{"compound": "K2Hf(BO3)2", "space_group": "R-3m", "method": "r2SCAN", "mean atoms-in-molecules (AIM) basin volume for K [Å³]": 17.5, "mean atoms-in-molecules (AIM) basin volume for Hf [Å³]": 9.9, "mean atoms-in-molecules (AIM) basin volume for B [Å³]": 1.6, "mean atoms-in-molecules (AIM) basin volume for O [Å³]": 15.3}